| Crystal | Theory | Remark | Result |
|---|---|---|---|
| Pnma YScO3(001) on Pm-3m Ca3PN(110) | r2SCAN+rVV10 | - | separation work 0.985 J/m²; shortest nearest-neighbor distance across the interface 2.22 Å; interface dipole Δ 0.372 eV |
| Fm-3m Ir(111) on F-43m AlAs(111)A | r2SCAN+rVV10 | this method failed a lab check: work of separation | separation work 2.36 J/m² |